At the DFT (r2SCAN) level, IrCoMn2Si2 (Pmn21) shows a volume of the unit cell of 158.3 Å³ and a number of formula units Z of 2.